First-principles data

Within r²SCAN, Cs₂(N₃)Cl [No. 123] is found to have a magnetic moment per formula unit of 0.00 μB.
CoFeHTeO₆ [No. 7] was studied in r2SCAN+U, where its magnetic moment per formula unit equals 2.0 μB.
Within r²SCAN, Fr₂ReF₇ [No. 15] is found to have a magnetic moment per formula unit of 2.0 μB.
Within r2SCAN+rVV10, Hf₂Se [No. 194] is found to have a magnetic moment per formula unit of 0.00 μB.
Within r2SCAN+rVV10, Rb₅CuP₂ [No. 166] is found to have a magnetic moment per formula unit of 0.00 μB.
Within r²SCAN, Na2CaPd2 [Pnma] is found to have a magnetic moment per formula unit of 0.00 μB.
Within optB88-vdW, Fe₂MnPt₃Ni₂ [No. 47] (remark: another spin order may be lower) is found to have a magnetic moment per formula unit of 11.29 μB.
Within r²SCAN, NdAg₂Zn₃ [No. 191] (remark: 4f moments left out) is found to have a magnetic moment per formula unit of 0.00 μB.
Within vdW-DF-cx, Ti₃Ru [No. 225] (remark: other calculations of this phase find no net moment) is found to have a magnetic moment per formula unit of 1.42 μB.
Within r2SCAN+U, CuCd₃O₄ [No. 12] is found to have a magnetic moment per formula unit of 0.00 μB.
Within rev-vdW-DF2, VZrSSe₃ [No. 156] (remark: another spin order may be lower) is found to have a magnetic moment per formula unit of 1.07 μB.
NaPaF₆ [No. 84] was studied in r²SCAN, where its magnetic moment per formula unit equals 0.00 μB.
Within r²SCAN, Pd₅Se₈ [No. 216] is found to have a magnetic moment per formula unit of 0.00 μB.
Cd₅NiO₆ [No. 12] was studied in HSE06 (remark: another spin order may be lower), where its magnetic moment per formula unit equals 2.00 μB.
Within r²SCAN, CsAcMgTe₃ [No. 63] is found to have a magnetic moment per formula unit of 0.00 μB.
MgNi₂O₄ [No. 10] was studied in r2SCAN+U, where its magnetic moment per formula unit equals 0.00 μB.
KPCl₆ [No. 148] was studied in r2SCAN+rVV10, where its magnetic moment per formula unit equals 0.00 μB.
Ru₂Co₂Ni [No. 160] was studied in GGA-PBEsol (remark: another spin order may be lower), where its magnetic moment per formula unit equals 3.51 μB.
Y8Ti4Sn3GeO28 [P2/m] was studied in r2SCANh, where its magnetic moment per formula unit equals 0.00 μB.
Within r²SCAN, La₂₈Pd₁₁Pt [No. 8] (remark: the magnetic order is undecided) is found to have a magnetic moment per formula unit of 0.19 μB.
Within vdW-DF-cx, Mn₅Pb₂Al [No. 139] (remark: another spin order may be lower) is found to have a magnetic moment per formula unit of 13.13 μB.
Ag₁₆InGa₇B₈Se₃₂ [No. 82] was studied in HSE06, where its magnetic moment per formula unit equals 0.00 μB.
Within HSE06+D3, AlWO₅ [No. 7] is found to have a magnetic moment per formula unit of 0.00 μB.
SrRuO₃ [No. 74] was studied in LDA, where its magnetic moment per formula unit equals 1.49 μB.